At the WC level, HfZrTi2Si4 (space group Pmmm, no. 47) shows a unit-cell volume of 127.2 Å³ and a number of atoms in the cell of 8.

According to PBEsol, Ti3RuZnCd (space group I4/mmm, no. 139) has a unit-cell volume of 377.6 Å³ and a number of atoms in the cell of 24.

According to r²SCAN, NH4In4I5 (space group P-4, no. 81) has a volume of the conventional unit cell of 392.0 Å³ and a number of atoms in the cell of 14.

According to r²SCAN, NiCd2 (space group P4/mmm, no. 123) has a unit cell volume of 56.76 Å³ and a number of formula units Z of 1.

According to SevenNet-0 (machine-learned potential), Sn7Si5 (space group Cm, no. 8) has a conventional cell volume (Z = 2) of 692.4 Å³.

At the r²SCAN level, Mg2Ir2Zn (space group P4/mbm, no. 127) shows a unit cell volume of 165.4 Å³, a number of formula units Z of 2 and a volume per atom of 16.54 Å³.

According to PBEsol, Y9ZnGa2 (space group Cmmm, no. 65) has a unit cell volume of 639.6 Å³, a number of formula units Z of 2 and a volume per atom of 26.65 Å³.

According to r²SCAN, InBiTe2 (space group R3m, no. 160) has a volume of the conventional unit cell (hexagonal axes) of 426.2 Å³ and a number of atoms in the cell of 12.

At the PET-OMat-S (machine-learned potential) level, L12 Ag3Au (space group Pm-3m) shows a unit-cell volume (Z = 1) of 71.26 Å³.

According to HSE06, LiNbIrAl (space group F-43m, no. 216) has a cell volume (16 atoms) of 228.3 Å³.

At the PBEsol level, TaWO4 (space group P-421m, no. 113) shows a conventional cell volume of 136.9 Å³ and a number of formula units Z of 2.

At the r²SCAN level, Fe2CoPt (space group I-4m2, no. 119) shows a unit cell volume of 102.0 Å³ and a number of formula units Z of 2.